Calculated properties

Crystal & Space group & Functional & ΔH$_{f}$ [eV per atom] \\
\hline
FeIn$_{2}$O$_{4}$ (iron indium oxide) & I4$_{1}$/amd & r²SCAN+U & -1.76 \\
Cs$_{2}$LiInSb$_{2}$ (cesium lithium indium antimonide) & Ibam & r²SCAN+rVV10 & -0.67 \\